{"compound": "hexagonal Ba₅P₃", "space_group": "P6₃/mcm", "method": "DFT-r2SCAN", "unit-cell volume (Z = 2) [Å³]": 573.4}
{"compound": "monoclinic AgBiO₂", "space_group": "C2/m", "method": "DFT-HSE06", "unit-cell volume (Z = 4) [Å³]": 305.5}
{"compound": "monoclinic C₃LuSc₃", "space_group": "Cc", "method": "DFT-PBEsol", "unit-cell volume (28 atoms) [Å³]": 378.9}
{"compound": "cubic HgTe (mercuric telluride)", "space_group": "F4̄3m", "method": "DFT-PBE", "unit-cell volume [Å³]": 294.9, "number of formula units Z": 4, "volume per atom [Å³]": 36.87}
{"compound": "LiPtAs", "space_group": "P213", "method": "DFT-r2SCAN", "unit-cell volume (Z = 4) [Å³]": 222.8}
{"compound": "Lu3CdN", "space_group": "Pm-3m", "method": "DFT-r2SCAN", "unit-cell volume [Å³]": 101.8, "number of atoms in the cell": 5, "volume per atom [Å³]": 20.36}
{"compound": "tetragonal Ge₂O₆SnTi", "space_group": "P4mm", "method": "MACE-MPA-0 (machine-learned potential)", "unit-cell volume (10 atoms) [Å³]": 139.1, "volume per atom [Å³]": 13.91}
{"compound": "rhombohedral ZnSiF₆ (zinc silicofluoride)", "space_group": "R3̄", "method": "DFT-r2SCAN", "unit-cell volume (hexagonal axes, 24 atoms) [Å³]": 264.5, "volume per atom [Å³]": 11.02}
{"compound": "KCd4V3O12", "space_group": "C2/c", "method": "r2SCAN+rVV10", "unit-cell volume (Z = 4) [Å³]": 1102}
{"compound": "tetragonal CaCoSi", "space_group": "P4/nmm", "method": "DFT-r2SCAN", "unit-cell volume (Z = 2) [Å³]": 109.3, "volume per atom [Å³]": 18.22}
{"compound": "rhombohedral GeSn₉", "space_group": "R3m", "method": "GFN1-xTB (tight binding)", "unit-cell volume (hexagonal axes) [Å³]": 994.3, "number of atoms in the cell": 30}
{"compound": "monoclinic CaN₄Y₄", "space_group": "P2/m", "method": "DFT-PBEsol", "unit-cell volume (Z = 4) [Å³]": 589.3}
{"compound": "CeAl2", "space_group": "Fd-3m", "method": "LAK", "unit-cell volume [Å³]": 526.3, "number of atoms in the cell": 24, "volume per atom [Å³]": 21.93}
{"compound": "LiAlTe2", "space_group": "I-42d", "method": "r2SCAN+rVV10", "unit-cell volume (Z = 4) [Å³]": 474.6, "volume per atom [Å³]": 29.66}
{"compound": "trigonal AsBaIn", "space_group": "P3m1", "method": "DFT-PBE", "unit-cell volume [Å³]": 101.7, "number of atoms in the cell": 3}
{"compound": "CuTa2O6", "space_group": "Imm2", "method": "DFT-r2SCAN", "unit-cell volume (18 atoms) [Å³]": 217.3}
{"compound": "monoclinic MoO₈V₂", "space_group": "C2/m", "method": "DFT-r2SCAN", "unit-cell volume (Z = 2) [Å³]": 274.5}
{"compound": "tetragonal Al₃Ni₂Ti", "space_group": "P4/mmm", "method": "MS2", "unit-cell volume [Å³]": 78.44, "number of formula units Z": 1, "volume per atom [Å³]": 13.07}
{"compound": "tetragonal Mo₂Nb₂RhTa", "space_group": "I4mm", "method": "DFT-PBEsol", "unit-cell volume [Å³]": 386.8, "number of atoms in the cell": 24}
{"compound": "hexagonal IrLa₆Sn₂", "space_group": "P6̄2m", "method": "DFT-r2SCAN", "unit-cell volume [Å³]": 286.2, "number of formula units Z": 1}
{"compound": "Mg2CoRhSi", "space_group": "Pmc21", "method": "DFT-PBEsol", "unit-cell volume [Å³]": 148.7, "number of formula units Z": 2}
{"compound": "monoclinic AlPS₂", "space_group": "P2/c", "method": "OFR2", "unit-cell volume (8 atoms) [Å³]": 148.1}
{"compound": "tetragonal CuO₂Zn", "space_group": "I4₁/amd", "method": "DFT-PBEsol", "remark": "doubtful", "unit-cell volume [Å³]": 151.6, "number of formula units Z": 4}
{"compound": "tetragonal AsSb₂Sn₃", "space_group": "I4/mmm", "method": "DFT-PBEsol", "unit-cell volume (Z = 2) [Å³]": 319.6, "volume per atom [Å³]": 26.64}